DFT results

* AgIn2AsS2 (I-4m2), at 300 K: r²SCAN+rVV10 median heat-carrier speed in the most thermally conductive direction 1.1 km/s, median phonon scattering time for heat-carrying modes in the direction of best heat conduction 6.1 ps
* BaLaCuSe3 (Pnma): r²SCAN+rVV10 V_zz at the Ba nucleus 2.05 ×10²¹ V/m², η_Q(Ba) 0.84, size of the Ba NMR quadrupolar coupling C_Q 11.7 MHz, highest ν_NQR(Ba) 6.52 MHz, V_zz at the La nucleus 3.58 ×10²¹ V/m², η_Q(La) 0.26
* Pd3PtGe4 (Pm): r2SCAN mean atoms-in-molecules (AIM) basin volume for Pd 16.9 Å3, mean atoms-in-molecules (AIM) basin volume for Pt 19.6 Å3, mean atoms-in-molecules (AIM) basin volume for Ge 14.9 Å3
* GdNaCs2At6 (Fm-3m, #225): r²SCAN+rVV10 energy above hull (E_hull) 24 meV atom⁻¹, crystallographic density D_x 5.84 g/cm3, ΔH_f (incl. SOC) -1.295 eV per atom
* CH7P7O4 (Pc), at 3 GPa: rVV10 longest P bond length in the first coordination shell 2.295 Å, ΔV/V_0 -13.26 %
* CrTlGeS3 (P21/m, #11): r2SCAN Cr magnetic moment 2.77 Bohr magnetons
* Al2InCa5(001) (I4/mcm, #140), a half layer of In termination above 2 Ca: r2SCAN perpendicular relaxation of the outermost indium atoms away from the slab's central plane -0.73 Å
* YGaN2 (I-42d): LDA directional harmonic mean hole mass ⟨1/m_h*⟩⁻¹ 1.022 mₑ
* InZnAg4 (C2/m, #12): r2SCAN magnetization M 0.0 Bohr magnetons per atom
* Ca3Zn on amorphous HfSiO4: r2SCAN (remark: a learned potential made the glass) vacuum WF of the gate electrode with the dielectric removed 2.706 eV
* Ca6TeSe5 (C2/m, #12): r²SCAN+rVV10 V_zz at the Te nucleus -0.32 ×10²¹ V/m², η_Q(Te) 0.12
* LaCF (C2/m, #12): r2SCAN reflectivity for light of wavelength 450 nm 19 %, reflectivity for light of wavelength 550 nm 32 %, reflectivity for light of wavelength 633 nm 36 %, reflectivity for light of wavelength 650 nm 37 %
* TaS3 (P21/m): r²SCAN+rVV10 plasma frequency 5.09 eV, root mean square (RMS) electron velocity on the Fermi surface 9.02 ×10⁵ m/s, product of electrical resistivity ρ and carrier mean free path λ 19.4 ×10⁻¹⁶ Ω m², ħω_p,min 1.31 eV, largest intraband plasma frequency 8.06 eV, electrical resistivity times electron mean free path (ρ·λ) for transport along the best axis 9.17 ×10⁻¹⁶ Ω m²
* zinc-blende CdS (F-43m, #216): HSE06 calculated E_gap 2.1 eV [experimental value: band gap = 2.4 eV (zincblende, 300 K, direct)]
* Fm-3m SrO(100) on Fm-3m Be2C(111): r²SCAN+rVV10 interfacial work of separation 1.01 J m⁻², shortest distance across the interface 1.63 Å, potential step due to the interface dipole -2.69 eV
* K2AcSbTe4 (P2/m): r²SCAN+rVV10 shifted to the HSE06 gap n(0) 2.91, optical permittivity ε_opt 8.49, index of refraction at 589 nm 3.78, static electronic birefringence 0.350, birefringence (λ = 589 nm) 0.990, absorption threshold for vertical transitions at α = 1 μm⁻¹ 2.02 eV
* InZnHf4C2 (P-6m2, #187), neutral hafnium vacancy (V_{Hf}) (site 2 of 2), 32-atom cell, from the pure elements: AM05 (remark: doubtful: it includes the strain energy of another functional's geometry) formation energy E_f 5.1 eV
* Ta2Co3Ge (P63/mmc): r2SCAN DOS at the Fermi level (SOC included) 0.88 per eV per atom
* IrNi4La (Cmmm, #65): r2SCAN C44 77.2 GPa, C55 74.9 GPa, C66 66.4 GPa
* Ir2RhNi (I-4m2): HSE06 lowest zone-centre optic mode frequency (negative when imaginary) 145.6 cm-1
* P213 ZrOS(100) with a Fm-3m MgS(100) overlayer: r²SCAN+rVV10 interfacial work of separation 1.14 J m⁻², shortest distance across the interface 1.98 Å, potential step due to the interface dipole 0.388 eV
* beta-GaS (P63/mmc, #194), electron carriers: PBEsol on HSE06 bands conductivity effective mass along a at 300 K 0.46 mₑ, conductivity effective mass along the c axis at 300 K 1.4 mₑ
* BiTlCs2F6 (Fm-3m, #225): r2SCAN mean atoms-in-molecules (AIM) basin volume for Cs 39.6 Å3, mean atoms-in-molecules (AIM) basin volume for Tl 27.7 Å3, mean atoms-in-molecules (AIM) basin volume for Bi 17.1 Å3, mean atoms-in-molecules (AIM) basin volume for F 18.4 Å3
* Ca2CuGe3 (Fmmm): r2SCAN bulk elastic modulus 64 GPa